| Compound | Space group | Case | Functional | Result |
|---|---|---|---|---|
| Be2SnGeP4 | I-4 | - | r2SCAN | atomic volume 18.7 Å³/atom |
| Ag4SnSe4 | Cmcm | - | HSE06 | calculated minimum direct band gap 0.10 eV; calculated fundamental gap including spin–orbit effects 0.05 eV; calculated smallest same-k valence-to-conduction gap with SOC 0.05 eV |
| Ce2N2H | P-3m1 | - | HSE06 | calculated bandgap E_g for a single spin orientation 2.89 eV |
| K4HBrCl2 | P2/m | - | r2SCAN+rVV10 shifted to the HSE06 gap | static refractive index n(0) 1.57; high-frequency dielectric constant ε_∞ 2.47; refractive index at 589 nm 1.60; optical anisotropy Δn in the long-wavelength limit 0.002; birefringence Δn at 589 nm 0.003; Abbe coefficient 33 |
| ordered Zr0.5Ti0.5 | Amm2 | - | r2SCAN | C_abs/V of a small sphere in water (400–700 nm) 13 μm²/μm³; C_abs/V of a small sphere in water (700–1350 nm) 3.7 μm²/μm³ |
| ZrTi2Ni2Pd2As4 | Pm | - | r2SCAN | atomic volume 16.2 Å³/atom |
| Au7Cu | Fmmm | - | HSE12 | atomic volume 17.0 Å³/atom |
| MnCoZn4 | C2/m | - | r2SCAN | manganese 3d density of states at the Fermi energy per eV per manganese atom 0.39; cobalt 3d density of states at the Fermi energy per eV per cobalt atom 0.71; zinc 3d density of states at the Fermi energy per eV per zinc atom 0.007 |
| CdHOF | Pmn2_1 | - | r2SCAN+D3(BJ) | frequency of the highest optical mode at Γ in the computed cell 3541 cm^-1 |
| chalcopyrite cadmium tin phosphide | - | under +6.75% shear between [001] and [100] | MACE-MPA-0 (machine-learned potential) | energy difference ΔE with respect to the unstrained lattice 10.29 meV atom⁻¹; shear stress σ_s 1.866 GPa |
| InCr3VTe8 | R3m | - | r2SCAN+rVV10 | calculated band gap 0.00 eV |
| Na3LiMg(SO4)3 | Ia-3 | - | r2SCAN | energy relative to the most stable decomposition products 35 meV atom⁻¹ |
| HfTi2MnCo8 | R3m | - | r2SCAN | plasma frequency 2.87 eV; v_F,rms 2.25 ×10⁵ m/s; resistivity–mean free path product (ρλ) 15.4 ×10⁻¹⁶ Ω m²; minimum plasma energy ħω_p 2.69 eV; plasma frequency along the direction where it is highest 2.95 eV; ρ_0λ along the best axis 14.6 ×10⁻¹⁶ Ω m² |
| HfV2Mn | Immm | - | AM05 | near-Fermi-level density of states (DOS, window half-width ≈ 0.4 eV) 1.062 states/eV per atom |
| NaLiB2N2H10 | P-1 | - | r2SCAN+rVV10 | shear elastic modulus 7.0 GPa; elastic modulus (E) 18.6 GPa; negative ratio of transverse to axial strain 0.32; D_calc 1.13 g/cm³; bulk modulus (K) 14.9 GPa; universal anisotropy index A^U 5.5 |
| Ta4NbB6 | Cmmm | - | r2SCAN | elastic tensor component C44 258 GPa; elastic tensor component C55 270 GPa; elastic tensor component C66 214 GPa |